Simulation summary

With PBE, we obtain for AgGa2 (space group P4/mmm) a volume of the conventional unit cell (3 atoms) of 56.67 Å³.
With r2SCAN, we obtain for Sr2Mg2Ag15 (space group R-3m) a volume of the conventional unit cell (hexagonal axes) of 1157 Å³ and a number of atoms in the cell of 57.
With r2SCAN, we obtain for Fe2Ni (space group P-3m1) a volume of the conventional unit cell of 69.45 Å³ and a number of formula units Z of 2.
With PBEsol, we obtain for Ti5Si (space group Cmmm) (remark: doubtful: it relaxed to a cell whose proportions differ from the given one's by over 8%) a volume of the conventional unit cell (Z = 2) of 187.0 Å³.